Q: What does r2SCAN+rVV10 give for La4GaTe3 (space group P2/c, monoclinic)?
A: The formation energy relative to the convex hull is 10 meV atom⁻¹, the cohesive energy Ec is 5.01 eV/atom, the density of states at the Fermi level is 0.38 per eV per atom, the unrenormalised electronic heat capacity coefficient is 7.20 mJ/(mol K²), the ρ_calc is 6.26 g/cm3 and the spin-orbit-corrected formation energy per atom is -1.569 eV/atom.

Task: estimate the r²SCAN result for SrAuP (space group P63/mmc, hexagonal).
Answer: formation energy relative to the convex hull 0.0 meV atom⁻¹, cohesive energy Ec 3.92 eV/atom, density of states at the Fermi level 0.04 per eV per atom, unrenormalised electronic heat capacity coefficient 0.30 mJ/(mol K²), ρ_calc 7.55 g/cm3 and spin-orbit-corrected formation energy per atom -1.061 eV/atom

Q: What does r²SCAN give for Ba2BiCu4O8 (space group Cmmm)?
A: The formation energy relative to the convex hull is 31 meV atom⁻¹, the cohesive energy Ec is 4.42 eV/atom, the density of states at the Fermi level is 0.14 per eV per atom, the unrenormalised electronic heat capacity coefficient is 5.0 mJ/(mol K²), the ρ_calc is 6.94 g/cm3 and the spin-orbit-corrected formation energy per atom is -1.410 eV/atom.

Q: What does r²SCAN give for Sc3MgNi (space group P21/m, monoclinic)?
A: The formation energy relative to the convex hull is 84 meV atom⁻¹, the cohesive energy Ec is 3.83 eV/atom, the density of states at the Fermi level is 0.69 per eV per atom, the unrenormalised electronic heat capacity coefficient is 8.15 mJ/(mol K²) and the ρ_calc is 3.33 g/cm3.

Task: estimate the r²SCAN result for PtCu2Au8 (space group C2/m, monoclinic).
Answer: formation energy relative to the convex hull 40 meV atom⁻¹, cohesive energy Ec 3.72 eV/atom, density of states at the Fermi level 0.30 per eV per atom, unrenormalised electronic heat capacity coefficient 7.7 mJ/(mol K²), ρ_calc 17.6 g/cm3 and spin-orbit-corrected formation energy per atom -0.015 eV/atom

Q: What does r²SCAN give for Mg6AlSn (space group Amm2, orthorhombic)?
A: The formation energy relative to the convex hull is 91 meV atom⁻¹, the cohesive energy Ec is 2.15 eV/atom, the density of states at the Fermi level is 0.35 per eV per atom, the unrenormalised electronic heat capacity coefficient is 6.64 mJ/(mol K²), the ρ_calc is 2.79 g/cm3 and the spin-orbit-corrected formation energy per atom is -0.012 eV/atom.

Task: estimate the r²SCAN result for NbV2Ir3 (space group P4/mmm, tetragonal).
Answer: formation energy relative to the convex hull 43 meV atom⁻¹, cohesive energy Ec 6.77 eV/atom, density of states at the Fermi level 0.78 per eV per atom, unrenormalised electronic heat capacity coefficient 11.04 mJ/(mol K²), ρ_calc 14.78 g/cm3 and spin-orbit-corrected formation energy per atom -0.578 eV/atom

Q: What does r²SCAN give for γ''-NbNi3 (space group I4/mmm, tetragonal)?
A: The formation energy relative to the convex hull is 7 meV atom⁻¹, the cohesive energy Ec is 5.37 eV/atom, the density of states at the Fermi level is 0.38 per eV per atom, the unrenormalised electronic heat capacity coefficient is 3.60 mJ/(mol K²) and the ρ_calc is 9.26 g/cm3.

Task: estimate the r2SCAN+rVV10 result for RbGa2Br8 (space group C2/m, monoclinic).
Answer: formation energy relative to the convex hull 80 meV atom⁻¹, cohesive energy Ec 2.70 eV/atom, density of states at the Fermi level 0.29 per eV per atom, unrenormalised electronic heat capacity coefficient 7.6 mJ/(mol K²) and ρ_calc 3.84 g/cm3

Q: What does r2SCAN+rVV10 give for Ba5In2Bi5 (space group C2/m, monoclinic)?
A: The formation energy relative to the convex hull is 90 meV atom⁻¹, the cohesive energy Ec is 3.31 eV/atom, the density of states at the Fermi level is 0.31 per eV per atom, the unrenormalised electronic heat capacity coefficient is 8.9 mJ/(mol K²), the ρ_calc is 6.95 g/cm3 and the spin-orbit-corrected formation energy per atom is -0.882 eV/atom.

Q: What does r²SCAN give for La2ScAu4Al3 (space group P-4m2, tetragonal)?
A: The formation energy relative to the convex hull is 42 meV atom⁻¹, the cohesive energy Ec is 4.44 eV/atom, the density of states at the Fermi level is 0.60 per eV per atom, the unrenormalised electronic heat capacity coefficient is 14.1 mJ/(mol K²), the ρ_calc is 9.11 g/cm3 and the spin-orbit-corrected formation energy per atom is -0.837 eV/atom.

Q: What does r²SCAN give for Mg6RhPd2 (space group P-3m1, trigonal)?
A: The formation energy relative to the convex hull is 51 meV atom⁻¹, the cohesive energy Ec is 3.10 eV/atom, the density of states at the Fermi level is 0.41 per eV per atom, the unrenormalised electronic heat capacity coefficient is 8.64 mJ/(mol K²) and the ρ_calc is 4.98 g/cm3.

Q: What does r2SCAN+rVV10 give for Ca2YSe3 (space group Immm, orthorhombic)?
A: The formation energy relative to the convex hull is 20 meV atom⁻¹, the cohesive energy Ec is 5.03 eV/atom, the density of states at the Fermi level is 0.30 per eV per atom, the unrenormalised electronic heat capacity coefficient is 4.20 mJ/(mol K²) and the ρ_calc is 4.54 g/cm3.

Task: estimate the r²SCAN result for CaYPd8B2 (space group P6/mmm, hexagonal).
Answer: formation energy relative to the convex hull 43 meV atom⁻¹, cohesive energy Ec 4.89 eV/atom, density of states at the Fermi level 0.25 per eV per atom, unrenormalised electronic heat capacity coefficient 7.1 mJ/(mol K²) and ρ_calc 8.73 g/cm3

Task: estimate the r²SCAN result for Zr4Pd2N (space group Fd-3m, cubic).
Answer: formation energy relative to the convex hull 0.0 meV atom⁻¹, cohesive energy Ec 6.12 eV/atom, density of states at the Fermi level 0.64 per eV per atom, unrenormalised electronic heat capacity coefficient 10.64 mJ/(mol K²) and ρ_calc 8.08 g/cm3

Task: estimate the r²SCAN result for ScHf3Ir4 (space group Pmmm, orthorhombic).
Answer: formation energy relative to the convex hull 68 meV atom⁻¹, cohesive energy Ec 7.45 eV/atom, density of states at the Fermi level 0.66 per eV per atom, unrenormalised electronic heat capacity coefficient 12.40 mJ/(mol K²), ρ_calc 16.33 g/cm3 and spin-orbit-corrected formation energy per atom -0.998 eV/atom

Task: estimate the r²SCAN result for CaLaCu2 (space group Fm-3m).
Answer: formation energy relative to the convex hull 50 meV atom⁻¹, cohesive energy Ec 3.55 eV/atom, density of states at the Fermi level 0.71 per eV per atom, unrenormalised electronic heat capacity coefficient 6.68 mJ/(mol K²) and ρ_calc 5.52 g/cm3

Task: estimate the r2SCAN+rVV10 result for AgSn2Sb3 (space group Cc).
Answer: formation energy relative to the convex hull 73 meV atom⁻¹, cohesive energy Ec 3.02 eV/atom, density of states at the Fermi level 0.05 per eV per atom, unrenormalised electronic heat capacity coefficient 0.78 mJ/(mol K²), ρ_calc 5.86 g/cm3 and spin-orbit-corrected formation energy per atom 0.064 eV/atom

Task: estimate the r2SCAN+rVV10 result for CsAg2OsBr8 (space group P-1, triclinic).
Answer: formation energy relative to the convex hull 42 meV atom⁻¹, cohesive energy Ec 2.89 eV/atom, density of states at the Fermi level 0.35 per eV per atom, unrenormalised electronic heat capacity coefficient 10.1 mJ/(mol K²), ρ_calc 5.40 g/cm3 and spin-orbit-corrected formation energy per atom -0.593 eV/atom

Q: What does r2SCAN+rVV10 give for SrSbF (space group P21/m, monoclinic)?
A: The formation energy relative to the convex hull is 75 meV atom⁻¹, the cohesive energy Ec is 4.35 eV/atom, the density of states at the Fermi level is 0.12 per eV per atom, the unrenormalised electronic heat capacity coefficient is 0.87 mJ/(mol K²), the ρ_calc is 5.06 g/cm3 and the spin-orbit-corrected formation energy per atom is -2.476 eV/atom.

Task: estimate the r²SCAN result for Cu6Zn2Si (space group C2/m, monoclinic).
Answer: formation energy relative to the convex hull 31 meV atom⁻¹, cohesive energy Ec 3.50 eV/atom, density of states at the Fermi level 0.25 per eV per atom, unrenormalised electronic heat capacity coefficient 5.22 mJ/(mol K²) and ρ_calc 8.32 g/cm3

Task: estimate the r2SCAN+rVV10 result for Cs3Np2ZrSe6 (space group C2/m, monoclinic).
Answer: formation energy relative to the convex hull 43 meV atom⁻¹, cohesive energy Ec 4.57 eV/atom, density of states at the Fermi level 0.32 per eV per atom, unrenormalised electronic heat capacity coefficient 9.1 mJ/(mol K²), ρ_calc 6.23 g/cm3 and spin-orbit-corrected formation energy per atom -1.669 eV/atom

Q: What does r2SCAN+rVV10 give for Rb4Ce3ThS8 (space group R-3m, rhombohedral)?
A: The formation energy relative to the convex hull is 17 meV atom⁻¹, the cohesive energy Ec is 5.03 eV/atom, the density of states at the Fermi level is 0.64 per eV per atom, the unrenormalised electronic heat capacity coefficient is 24.2 mJ/(mol K²), the ρ_calc is 4.43 g/cm3 and the spin-orbit-corrected formation energy per atom is -2.074 eV/atom.

Q: What does r²SCAN give for ordered In0.25Ga0.5Al0.25 (space group P4/mmm, tetragonal)?
A: The formation energy relative to the convex hull is 119 meV atom⁻¹, the cohesive energy Ec is 2.80 eV/atom, the density of states at the Fermi level is 0.41 per eV per atom, the unrenormalised electronic heat capacity coefficient is 0.97 mJ/(mol K²) and the ρ_calc is 5.99 g/cm3.